Task: estimate the r²SCANh result for α-NbO2 (I41/a).
Answer: unit-cell volume 1120 Å³ and number of formula units Z 32

Q: What does PBE give for O6Sr2TiZr (Amm2)?
A: The unit-cell volume is 267.3 Å³, the number of formula units Z is 2 and the volume per atom is 13.37 Å³.

Q: What does Stillinger-Weber (force field) give for Cd2HgSeTe2 (I-4m2)?
A: The unit-cell volume (Z = 2) is 380.4 Å³.

Task: estimate the r²SCAN result for Au2ZnAsS4 (I-42m).
Answer: unit-cell volume 350.7 Å³ and number of formula units Z 2

Task: estimate the r²SCAN result for ordered Ge0.5Si2.5C (Pmm2).
Answer: unit-cell volume (8 atoms) 119.0 Å³ and volume per atom 14.88 Å³

Q: What does PBEsol give for MoN2Ta (Pmma)?
A: The unit-cell volume is 81.57 Å³ and the number of atoms in the cell is 8.

Q: What does r²SCAN+rVV10 give for B2CrFeO6 (R-3)?
A: The unit-cell volume (hexagonal axes, 30 atoms) is 261.6 Å³.

Q: What does PBEsol give for WSiC2 (Pmn21)?
A: The unit-cell volume is 91.64 Å³, the number of atoms in the cell is 8 and the volume per atom is 11.46 Å³.

Q: What does LDA give for NiSbTi (P63mc)?
A: The unit-cell volume is 94.04 Å³ and the number of atoms in the cell is 6.

Q: What does SevenNet-l3i5 (machine-learned potential) give for ordered Sn0.5Ge0.5Se0.5Te0.5 (R3m)?
A: The unit-cell volume (hexagonal axes) is 343.3 Å³ and the number of atoms in the cell is 12.

Task: estimate the r²SCAN+SOC result for HfW (Fd-3m).
Answer: unit-cell volume (16 atoms) 290.1 Å³

Task: estimate the r²SCAN result for Pd5Sc3 (Cmmm).
Answer: unit-cell volume 268.3 Å³ and number of formula units Z 2

Task: estimate the PET-OMat-S (machine-learned potential) result for CNb2Zr (P63/mmc).
Answer: unit-cell volume 132.5 Å³, number of formula units Z 2 and volume per atom 16.56 Å³

Task: estimate the EAM (force field) result for fcc Pb.
Answer: unit-cell volume 121.2 Å³, number of atoms in the cell 4 and volume per atom 30.31 Å³

Q: What does r²SCAN+rVV10 give for Al4F30In4MgNi (P-1)?
A: The unit-cell volume is 935.2 Å³ and the number of atoms in the cell is 80.

Q: What does r²SCAN+rVV10 give for wurtzite-stannite Ag2HgSe4Sn?
A: The unit-cell volume is 441.9 Å³, the number of formula units Z is 2 and the volume per atom is 27.62 Å³.